With PBEsol+SOC, we obtain for cubic Ir2ScHf in Fm-3m, No. 225 a DOS near E_F (about ±0.2 eV) of 0.789 states/eV per atom.